DFT results

r2SCAN meta-GGA run on Mg3IrGa (Pmmn, no. 59), 193Ir Mössbauer spectrum finished: isomer shift at Ir nuclei with respect to a metallic Ir absorber = 0.55 mm/s
r2SCAN meta-GGA run on BaSr2Al (P4/mmm) finished: zz component of the Ba electric-field-gradient tensor in its principal axis system = -6.66 ×10²¹ V/m², (V_xx − V_yy)/V_zz at the Ba site = 0.00, modulus of the barium nuclear quadrupole coupling e²Qq/h = 38.0 MHz, Ba NQR frequency ν_NQR (highest line) = 19.0 MHz, zz component of the Al electric-field-gradient tensor in its principal axis system = -1.10 ×10²¹ V/m², (V_xx − V_yy)/V_zz at the Al site = 0.00
DFT-LDA run on Sr2Ca (I4/mmm, no. 139) finished: ⟨v_F⟩ = 2.328 10⁵ m/s
r2SCAN meta-GGA run on ScZrCo2 (P4/mmm, no. 123) finished: logarithmic derivative of the magnetic moment with respect to volume = 1.65, incompressibility K = 121 GPa
r²SCAN + SOC run on Cs2PbCl6 (caesium hexachloroplumbate(IV)) (Fm-3m, no. 225) finished: intrinsic Seebeck coefficient at 900 K = -689 μV/K
r2SCAN meta-GGA run on V4AlC2 (Cmcm, no. 63) finished: unscreened Drude plasma frequency ħω_p = 3.07 eV, minimum unscreened plasma energy over polarizations = 2.08 eV, energy of the lowest plasmon mode = 22.63 eV, solar absorptance at zero transmittance = 44 %, luminous transmittance T_lum for a 10 nm thin film = 20 %, width of the hyperbolic frequency range = 0.00 eV
r²SCAN+rVV10 run on Nd3AgSiSe7 (P63, no. 173), T/K = 600 finished: intragrain lattice thermal conductivity along a for a grain size of 100 nm = 0.66 W/m-K, b-axis κ_ph within one 100 nm crystallite = 0.66 W/m-K, lattice thermal conductivity κ_L of an individual 100 nm crystallite along the c axis = 1.1 W/m-K
r2SCAN meta-GGA run on Ir4Si5 (P21/m) finished: formation energy from the elements = -0.72 eV/atom
r²SCAN+rVV10 run on Cu2InGaTe4 (I-4) finished: density-of-states mass of conduction electrons = 0.072 m_e, electron effective density of states (Nc) at room temperature = 4.9e+17 cm^-3, energy separation to the next conduction band = 0.68 eV, hole effective mass m_h* = 0.47 m_e, m_h* (DOS) = 1.3 m_e, N_V (300 K) = 3.6e+19 cm^-3
r²SCAN+rVV10 run on C12H12CuN2O6 (Cc, no. 9) finished: calculated electronic band gap = 1.85 eV
r²SCAN+rVV10 run on Na2BaOTe (P4/mmm, no. 123) finished: VB1–VB2 splitting = 0.52 eV
r2SCAN meta-GGA run on CaYSc4O8 (P21/m) finished: density = 4.42 g/cm³, crystal binding energy relative to isolated atoms = 6.87 eV/atom, electronic density of states at the Fermi level N(E_F) = 0.157 per eV per atom
r2SCAN meta-GGA run on hexagonal Sb2Te finished: charge-current spin polarization P_j (majority spin positive) = 0.00 %, min. plasma freq. over all directions = 0.89 eV, maximum plasma frequency over all directions = 1.57 eV, electron mean free path–resistivity product λρ_0 = 181.2 10⁻¹⁶ Ω m², ρ × λ (best axis) = 141.8 10⁻¹⁶ Ω m², ρ × λ (worst-case axis) = 407.1 10⁻¹⁶ Ω m²
r²SCAN+rVV10 shifted to the HSE06 gap run on K2MgP2S6 (P21/c, no. 14) finished: long-wavelength refractive index = 2.08, electronic dielectric constant = 4.33, index of refraction n for 589 nm light = 2.15, long-wavelength Δn = 0.180, birefringence at 589 nm = 0.198, Abbe value = 22
r²SCAN+D3(BJ)-ATM run on L11 PdPt finished: ρ_0λ within the basal plane = 4.252 10⁻¹⁶ Ω m², product of resistivity and electron mean free path along the c direction = 5.027 10⁻¹⁶ Ω m²
HSE06 hybrid DFT run on V2Te2O9 (P21/c), Sb on Te's site, site 4e at 0.46 0.22 0.56 finished: charge-state transition level (-/+) referenced to the VBM = 1.13 eV, charge-state transition level (-/+) under the CBM = 2.10 eV
r²SCAN+rVV10 run on a-GeSbTe (atomic ratio Ge:Sb:Te = 30:18:52) (remark: a learned potential made the glass; its conductivities tend to be high) finished: Cahill-Watson-Pohl minimum thermal conductivity at room temperature = 0.27 W/m-K, Cahill-Pohl lower limit to the thermal conductivity at high T = 0.28 W/m-K, longitudinal acoustic (LA) sound velocity v_LA = 2.41 km s⁻¹, shear wave velocity = 1.32 km s⁻¹
r²SCAN+rVV10 run on C7H3NO5W (P21/c, no. 14) finished: occupation n_5d per W atom = 5.1, centroid of the occupied W 5d PDOS (E_VBM = 0) = -2.31 eV, occupation n_2p per C atom = 2.3, centroid of the occupied C 2p PDOS (E_VBM = 0) = -5.87 eV, occupation n_2p per O atom = 4.4, centroid of the occupied O 2p PDOS (E_VBM = 0) = -6.32 eV
r2SCAN meta-GGA run on Pd2OF2 (I41/amd, no. 141) finished: mean atomic volume = 18.8 Å^3/atom
r²SCAN with HSE06 band edges run on KMgP3O9 (P-6c2), Mg on K's site finished: zero-phonon transition energy for hole capture by the q = 0 defect = 5.74 eV, d_FC (hole capture, initial charge state 0) = 1.70 eV, mean phonon energy ħω for hole capture at q = 0 = 50 meV, classical activation energy for non-radiative capture of a hole by the defect with charge 0 = 2.39 eV, emission peak energy for radiative hole capture in charge state 0 = 4.03 eV, PL FWHM (300 K, hole capture, initial charge 0) = 0.80 eV
r2SCAN meta-GGA run on CaMgSi (P4/nmm) finished: effective mass of electrons = 0.32 m_e
r²SCAN+rVV10 run on tetragonal Sn(101) on top of hexagonal MgB2(10-11) finished: interfacial work of separation = 1.46 J m⁻², minimum distance across the interface d_min = 2.36 angstrom, Φ(Sn) − Φ(MgB2) = 0.423 eV
r²SCAN + SOC run on alpha-Na2MgPb, electrons (remark: The undoped crystal's own electrons and holes change the coefficient by 10 μV/K or more up to 10²⁰ per cm³ at 300 K, up to 10²⁰ at 600 K and up to 10²⁰ at 900 K, and the second set's often at heavier doping and lower temperature too. Those values, of which some even have their sign reversed, hang on the overlap, and on giving electrons and holes the same relaxation time. r2SCAN can close a real gap. HSE06 gives these bands no gap) finished: absolute Seebeck coefficient S(T = 300 K) at doping level N = 1e+18 cm⁻³ = 1 μV/K, absolute Seebeck coefficient S(T = 300 K) at doping level N = 1e+19 cm⁻³ = 1 μV/K, absolute Seebeck coefficient S(T = 300 K) at doping level N = 1e+21 cm⁻³ = -35 μV/K
r²SCAN + SOC run on Mg3BN3 (P63/mmc), holes finished: absolute Seebeck coefficient S(T = 300 K) at doping level N = 1e+18 cm⁻³ = 723 μV/K, absolute Seebeck coefficient S(T = 300 K) at doping level N = 1e+19 cm⁻³ = 525 μV/K, absolute Seebeck coefficient S(T = 300 K) at doping level N = 1e+20 cm⁻³ = 326 μV/K, absolute Seebeck coefficient S(T = 300 K) at doping level N = 1e+21 cm⁻³ = 131 μV/K
DFT-LDA run on Sn3Hg3Se5Te (P3m1, no. 156) (remark: doubtful: it includes the strain energy of another functional's geometry) finished: formation energy from the elements = -0.27 eV/atom
r²SCAN+rVV10 run on Sb3Te2S2 (C2/m, no. 12) finished: density = 5.52 g/cm³
r2SCAN meta-GGA run on Co2NiGa3 (P4/mmm, no. 123) finished: lattice constant a = 2.777 angstrom, unit-cell parameter c = 9.071 angstrom, density = 9.156 g/cm³, mean distance to the closest neighbouring atom = 2.472 angstrom, min. Ga–1NN distance = 2.462 angstrom
r2SCAN meta-GGA run on YZr2Pb (Cmcm, no. 63) finished: volume-normalized absorption cross section of a small nanosphere in water (400–700 nm) = 15 μm²/μm³, volume-normalized absorption cross section of a small nanosphere in water (700–1350 nm) = 4.8 μm²/μm³
r²SCAN+rVV10 run on CsTa3W4SnSb2 (C2/m, no. 12) finished: mean atomic volume = 22.6 Å^3/atom
DFT (PBEsol) run on Li15Mg9Pd11AgSn12 (P3m1, no. 156) finished: net magnetic moment μ = 0.00 μB per atom
r2SCAN meta-GGA run on CoPtGeAs (P3m1, no. 156) finished: zz component of the Co electric-field-gradient tensor in its principal axis system = -0.16 ×10²¹ V/m², (V_xx − V_yy)/V_zz at the Co site = 0.50, modulus of the cobalt nuclear quadrupole coupling e²Qq/h = 1.59 MHz, Co NQR frequency ν_NQR (highest line) = 0.333 MHz, zz component of the Ge electric-field-gradient tensor in its principal axis system = 4.76 ×10²¹ V/m², (V_xx − V_yy)/V_zz at the Ge site = 0.02
r²SCAN+rVV10 run on C7H5FeNO5 (P21/c, no. 14) finished: E_hull = 179 meV atom⁻¹, crystal binding energy relative to isolated atoms = 5.33 eV/atom, density = 2.19 g/cm³